formula  method  result
Zr (0001) deposited on ZnAl₂Te₄ (100)  r²SCAN+rVV10  minimum interfacial distance 2.80 Å; interfacial dipole -1.03 eV
Ti₂AlC (0001) deposited on NaMgAs (001)  r²SCAN+rVV10  minimum interfacial distance 2.65 Å; interfacial dipole 3.53 eV
R-3m PtCoO2(0001) on R-3 Y6WO12(10-11)  r²SCAN+rVV10  minimum interfacial distance 2.04 Å; interfacial dipole 3.30 eV
I4/mmm NbPd3(101) on P-3m1 CaMg2As2(0001)  r²SCAN+rVV10  minimum interfacial distance 2.56 Å; interfacial dipole 1.81 eV
ZnAl₂O₄ (111) deposited on hexagonal MoS₂ (0001)  r²SCAN+rVV10  minimum interfacial distance 2.27 Å
IrO₂ (100) deposited on BiAlO₃ (112̄0)  r²SCAN+rVV10  minimum interfacial distance 1.90 Å
Cu (111) deposited on Li₃Sb (110), lattice match 2  r²SCAN+rVV10  minimum interfacial distance 2.44 Å; interfacial dipole 1.21 eV
AlSb (100) deposited on ZnSnSb₂ (100), lattice match 3  r²SCAN+rVV10  minimum distance across the interface 2.65 Å
hexagonal BN (0001) deposited on PdP₂O₆ (010), lattice match 2  r²SCAN+rVV10  minimum interfacial distance 2.73 Å
P63/mmc Mg(0001) on Fd-3m LaPt2(111)  r²SCAN+rVV10  minimum interfacial distance 2.71 Å; ΔΦ (Mg relative to LaPt₂) -0.02 eV
Pd (100) deposited on Ga₄GeO₈ (201̄)  r²SCAN+rVV10  minimum interfacial distance 2.18 Å; interfacial dipole -0.546 eV
Ba₂SnO₄ (001) deposited on Cu₂O (110)  r²SCAN+rVV10  minimum interfacial distance 1.79 Å